Computed values

crystal, symmetry, system, method, remark, result
monoclinic Bi2Ba2S5, C2/m, holes, r²SCAN + SOC, "The undoped crystal's own electrons and holes change the coefficient by 10 μV/K or more up to 10¹⁸ per cm³ at 900 K, and the second set's often at heavier doping and lower temperature too. Those values hang on the gap, and on giving electrons and holes the same relaxation time. r2SCAN usually makes a gap too narrow. HSE06 gives these bands a gap of 1.28 eV", Seebeck coefficient α for a doping density of 1e+18/cm³ at 900 K 640 μV/K; Seebeck coefficient α for a doping density of 1e+19/cm³ at 900 K 519 μV/K; Seebeck coefficient α for a doping density of 1e+20/cm³ at 900 K 327 μV/K; Seebeck coefficient α for a doping density of 1e+21/cm³ at 900 K 154 μV/K
monoclinic HfSrF6, P21/c, CB electrons, r²SCAN + SOC, -, Seebeck coefficient α for a doping density of 1e+18/cm³ at 900 K -839 μV/K; Seebeck coefficient α for a doping density of 1e+19/cm³ at 900 K -641 μV/K; Seebeck coefficient α for a doping density of 1e+20/cm³ at 900 K -444 μV/K; Seebeck coefficient α for a doping density of 1e+21/cm³ at 900 K -258 μV/K
Na2PtO3, Fddd, holes, HSE06 + SOC, -, Seebeck coefficient α for a doping density of 1e+18/cm³ at 900 K 818 μV/K; Seebeck coefficient α for a doping density of 1e+19/cm³ at 900 K 619 μV/K; Seebeck coefficient α for a doping density of 1e+20/cm³ at 900 K 421 μV/K; Seebeck coefficient α for a doping density of 1e+21/cm³ at 900 K 224 μV/K
rhombohedral Hf7Sr2O16, R-3, holes, r²SCAN + SOC, -, Seebeck coefficient α for a doping density of 1e+18/cm³ at 900 K 788 μV/K; Seebeck coefficient α for a doping density of 1e+19/cm³ at 900 K 590 μV/K; Seebeck coefficient α for a doping density of 1e+20/cm³ at 900 K 392 μV/K; Seebeck coefficient α for a doping density of 1e+21/cm³ at 900 K 200 μV/K
YCrO4F, C2/m, holes, r²SCAN + SOC, "The holes are so heavy that they may hop rather than move in bands, which the calculation assumes", Seebeck coefficient α for a doping density of 1e+18/cm³ at 900 K 826 μV/K; Seebeck coefficient α for a doping density of 1e+19/cm³ at 900 K 628 μV/K; Seebeck coefficient α for a doping density of 1e+20/cm³ at 900 K 429 μV/K; Seebeck coefficient α for a doping density of 1e+21/cm³ at 900 K 228 μV/K
orthorhombic ZrGeTeSe3, Cmc21, holes, HSE06 + SOC, -, Seebeck coefficient α for a doping density of 1e+18/cm³ at 900 K 430 μV/K; Seebeck coefficient α for a doping density of 1e+19/cm³ at 900 K 360 μV/K; Seebeck coefficient α for a doping density of 1e+20/cm³ at 900 K 178 μV/K; Seebeck coefficient α for a doping density of 1e+21/cm³ at 900 K 55 μV/K
orthorhombic AuK2P, Cmcm, holes, HSE06 + SOC, -, Seebeck coefficient α for a doping density of 1e+18/cm³ at 900 K 770 μV/K; Seebeck coefficient α for a doping density of 1e+19/cm³ at 900 K 581 μV/K; Seebeck coefficient α for a doping density of 1e+20/cm³ at 900 K 383 μV/K; Seebeck coefficient α for a doping density of 1e+21/cm³ at 900 K 189 μV/K
orthorhombic InScS3, Cmc21, CB electrons, HSE06 + SOC, -, Seebeck coefficient α for a doping density of 1e+18/cm³ at 900 K -749 μV/K; Seebeck coefficient α for a doping density of 1e+19/cm³ at 900 K -551 μV/K; Seebeck coefficient α for a doping density of 1e+20/cm³ at 900 K -354 μV/K; Seebeck coefficient α for a doping density of 1e+21/cm³ at 900 K -162 μV/K
Cs2Pd3Se4, Fmmm, holes, HSE06 + SOC, -, Seebeck coefficient α for a doping density of 1e+18/cm³ at 900 K 732 μV/K; Seebeck coefficient α for a doping density of 1e+19/cm³ at 900 K 533 μV/K; Seebeck coefficient α for a doping density of 1e+20/cm³ at 900 K 335 μV/K; Seebeck coefficient α for a doping density of 1e+21/cm³ at 900 K 139 μV/K
MgCd4Se5, I-4, electrons, r²SCAN + SOC, -, Seebeck coefficient α for a doping density of 1e+18/cm³ at 900 K -386 μV/K; Seebeck coefficient α for a doping density of 1e+19/cm³ at 900 K -200 μV/K; Seebeck coefficient α for a doping density of 1e+20/cm³ at 900 K -70 μV/K
tetragonal AgKSe, P4/nmm, holes, r²SCAN + SOC, "The undoped crystal's own electrons and holes change the coefficient by 10 μV/K or more up to 10¹⁸ per cm³ at 900 K, and the second set's often at heavier doping and lower temperature too. Those values hang on the gap, and on giving electrons and holes the same relaxation time. r2SCAN usually makes a gap too narrow. HSE06 gives these bands a gap of 1.34 eV", Seebeck coefficient α for a doping density of 1e+18/cm³ at 900 K 480 μV/K; Seebeck coefficient α for a doping density of 1e+19/cm³ at 900 K 514 μV/K; Seebeck coefficient α for a doping density of 1e+20/cm³ at 900 K 321 μV/K; Seebeck coefficient α for a doping density of 1e+21/cm³ at 900 K 142 μV/K
cubic SrCl2, -, holes, r²SCAN + SOC, -, Seebeck coefficient α for a doping density of 1e+18/cm³ at 900 K 823 μV/K; Seebeck coefficient α for a doping density of 1e+19/cm³ at 900 K 625 μV/K; Seebeck coefficient α for a doping density of 1e+20/cm³ at 900 K 427 μV/K; Seebeck coefficient α for a doping density of 1e+21/cm³ at 900 K 237 μV/K